{"formula": "BaCu2(PO4)2·H2O", "sg": "P212121", "xc": "r2SCAN+U", "unit-cell volume [Å³]": 735.4, "number of atoms in the cell": 64, "volume per atom [Å³]": 11.49}
{"formula": "CoIr3", "sg": "I4/mmm, No. 139", "xc": "r2SCAN", "unit-cell volume [Å³]": 108.5, "number of atoms in the cell": 8, "volume per atom [Å³]": 13.56}
{"formula": "TlGaSSe", "sg": "P63mc", "xc": "PET-MAD-S 1.6+D3(BJ) (machine-learned potential)", "unit-cell volume (8 atoms) [Å³]": 207.0}
{"formula": "ordered MgS0.6Se0.2Te0.2", "sg": "R3m, No. 160", "xc": "r2SCANh", "unit-cell volume (hexagonal axes, 30 atoms) [Å³]": 758.7}
{"formula": "LaYPt4Sn4", "sg": "P4mm", "xc": "PBEsol", "unit-cell volume (10 atoms) [Å³]": 218.6}
{"formula": "FrCsRhF5", "sg": "Pmmm, No. 47", "xc": "r2SCAN", "unit-cell volume (Z = 1) [Å³]": 180.1}
{"formula": "NaTlS", "sg": "P4/nmm, No. 129", "xc": "r2SCAN+rVV10", "unit-cell volume [Å³]": 148.9, "number of atoms in the cell": 6, "volume per atom [Å³]": 24.81}
{"formula": "tetragonal rutile tin dioxide", "xc": "PET-OMat-S (machine-learned potential)", "unit-cell volume (Z = 2) [Å³]": 75.76}
{"formula": "CsFeSiO4", "sg": "P63, No. 173", "xc": "r2SCAN+U+rVV10", "unit-cell volume (14 atoms) [Å³]": 236.9}
{"formula": "Sc2TeI2", "sg": "R-3m, No. 166", "xc": "r2SCAN+rVV10", "unit-cell volume (hexagonal axes, Z = 3) [Å³]": 455.1}
{"formula": "Tl2Cu3AlSe4", "sg": "P42/mcm, No. 132", "xc": "r2SCAN+rVV10", "unit-cell volume [Å³]": 430.0, "number of atoms in the cell": 20}
{"formula": "CoPd2PtTe6", "sg": "R-3, No. 148", "xc": "r2SCAN", "unit-cell volume (hexagonal axes) [Å³]": 697.5, "number of atoms in the cell": 30, "volume per atom [Å³]": 23.25}
{"formula": "La4AuCl3", "sg": "I4/mmm, No. 139", "xc": "r2SCAN+rVV10", "unit-cell volume [Å³]": 424.0, "number of formula units Z": 2, "volume per atom [Å³]": 26.50}
{"formula": "LaH2I", "sg": "R-3m, No. 166", "xc": "r2SCAN+D3(BJ)", "unit-cell volume (hexagonal axes) [Å³]": 496.2, "number of atoms in the cell": 24, "volume per atom [Å³]": 20.68}
{"formula": "face-centered cubic palladium", "xc": "LDA", "unit-cell volume (4 atoms) [Å³]": 56.79, "volume per atom [Å³]": 14.20}
{"formula": "TiVN", "sg": "P3m1", "xc": "MACE-MPA-0 (machine-learned potential)", "unit-cell volume (3 atoms) [Å³]": 34.28}
{"formula": "SrCaGeO4", "sg": "Cmcm, No. 63", "xc": "HSE06", "unit-cell volume (Z = 4) [Å³]": 345.4}
{"formula": "Cs2TiF4Cl2", "sg": "C2/m, No. 12", "xc": "PBEsol", "unit-cell volume (18 atoms) [Å³]": 476.6}
{"formula": "orthorhombic zinc tin nitride", "sg": "Pna21, No. 33", "xc": "HSE06", "unit-cell volume [Å³]": 215.2, "number of atoms in the cell": 16, "volume per atom [Å³]": 13.45}
{"formula": "AgPdO(PO4)", "sg": "P-1, No. 2", "xc": "r2SCAN", "unit-cell volume (16 atoms) [Å³]": 189.3}
{"formula": "ordered Al0.75Ga0.25P0.75As0.25", "sg": "Cm, No. 8", "xc": "PET-OMat-S (machine-learned potential)", "unit-cell volume (16 atoms) [Å³]": 344.2}
{"formula": "Hf3TaN4", "sg": "Pmm2, No. 25", "xc": "MACE-MPA-0 (machine-learned potential)", "unit-cell volume [Å³]": 90.86, "number of atoms in the cell": 8, "volume per atom [Å³]": 11.36}
{"formula": "Hf4AgGaN2", "sg": "P-6m2, No. 187", "xc": "r2SCAN+SOC", "unit-cell volume (Z = 1) [Å³]": 125.5, "volume per atom [Å³]": 15.69}
{"formula": "ScAgO", "sg": "P4/nmm, No. 129", "xc": "AM05", "unit-cell volume [Å³]": 92.25, "number of formula units Z": 2, "volume per atom [Å³]": 15.37}